Calculated properties

With r²SCAN+D3(BJ), we obtain for VSnIrS6 [Cm] a ⟨d_NN⟩ (Ir site, 6-fold coordination) of 2.387 Å.